Computed values

Ti2Pt2InSb (titanium platinum indium antimonide) in I-42d, #122
functional: r²SCAN
Raman shift of the strongest line: 213 cm-1
strongest Raman peak area as % of total spectral area: 56
Raman efficiency of the strongest peak: 7800 ×10⁻⁹ per cm per sr
Raman scattering efficiency integrated over the whole spectrum: 14000 ×10⁻⁹ per cm per sr
average electronic dielectric constant: 19.15

monoclinic ErO(OH)
functional: r²SCAN
electron effective mass along b: 0.39 mₑ
effective mass of electrons at an angle of 2° to the normal of the (100) plane: 0.48 mₑ
m_e* at 2° from c: 0.53 mₑ

La2S2Se in Immm, #71
functional: PET-OMat-S+D3(BJ) (machine-learned potential)
G_Hill: 13.47 GPa
VRH Young's modulus: 37.04 GPa
VRH Poisson's ratio: 0.375
speed of sound (longitudinal, polycrystalline): 3.953 km s⁻¹
polycrystalline transverse sound velocity: 1.767 km s⁻¹
θ_D^el: 186.1 K

Mg30CdZnO32 in P4/mmm
functional: r²SCAN+SOC
spin splitting ΔE_VB: 0.00 meV
valence-band spin-splitting coefficient α: 0.00 eV Å
conduction-band spin splitting: 0.00 meV
linear spin-splitting coefficient of the conduction band: 0.00 eV Å

21R-SiC, B atom occupying a C lattice site, site 3a at 0 0 0.04, in the growth that favours it most
functional: r²SCAN with HSE06 band edges
ΔH_f (E_F = E_VBM + E_g/2): 1.64 eV

NiRh2S2 (nickel rhodium sulfide) in Ibam, #72
functional: r²SCAN
(ρλ)_max (worst transport axis): 73.6 ×10⁻¹⁶ Ω m²

TiSn2S6 (titanium tin sulfide) in P-31m, #162
functional: rVV10
remark: doubtful
N(E) within ~0.2 eV of E_F: 0.203 states/eV per atom

Sc-Hf-Al compound ScHf2Al3 in Imma, #74
functional: r²SCAN
magnetic moment on the scandium atom: 0.27 Bohr magnetons

Sr4P2BrCl in P2/m, #10
functional: r²SCAN+rVV10
elastic shear modulus: 22.4 GPa
E-modulus: 55.4 GPa
lateral contraction ratio ν: 0.24
ρ: 3.60 g/cc
bulk modulus of elasticity: 34.5 GPa
elastic anisotropy index Aᵁ: 0.24

AgCuIn2Te4 (silver copper indium telluride) in I-42m, #121, holes
functional: r²SCAN+SOC
remark: The undoped crystal's own electrons and holes change the coefficient by 10 μV/K or more up to 10¹⁸ per cm³ at 300 K, up to 10¹⁹ at 600 K and up to 10²⁰ at 900 K, and the second set's often at heavier doping and lower temperature too. Those values, of which some even have their sign reversed, hang on the gap, and on giving electrons and holes the same relaxation time. r2SCAN usually makes a gap too narrow. HSE06 gives these bands a gap of 0.52 eV
Seebeck coefficient at 600 K and a carrier concentration of 1e+18 cm⁻³: -96 uV/K
Seebeck coefficient at 600 K and a carrier concentration of 1e+19 cm⁻³: 181 uV/K
Seebeck coefficient at 600 K and a carrier concentration of 1e+20 cm⁻³: 167 uV/K
Seebeck coefficient at 600 K and a carrier concentration of 1e+21 cm⁻³: 64 uV/K

In3AsS2Se4 in Cm, #8
functional: HSEsol
calculated energy gap: 1.07 eV

ZnBe4Se5 (zinc beryllium selenide) in I-4m2, #119
functional: r²SCAN
magnetization M: 0.00 μB/atom

Li-Mg-Pd-Sn compound LiMgPdSn in F-43m, #216
functional: r²SCAN
real dielectric function ε_1(633 nm): 0.03
ε_2 at 633 nm: 1.2

CuV3(PO4)6 in R3, #146
functional: r²SCAN
magnetization M: 0.00 μB/atom

FeGeO3 in C2/c, #15
functional: r²SCAN+U shifted to the HSE06 gap
calculated onset energy in excess of the band gap E_g: 1.67 eV
absorption threshold for vertical transitions at α = 10 μm⁻¹: 4.93 eV
direct absorption coefficient at 589 nm: 0.014 per μm
photovoltaic efficiency limit of a 0.5 μm film from direct optical transitions: 2.4 %

SrBiO2Br in Cmcm, Tm on Bi's site
functional: r²SCAN with HSE06 band edges
remark: 4f levels left out
ε(0/+) − E_v: 0.48 eV
E_c − ε(0/+): 3.78 eV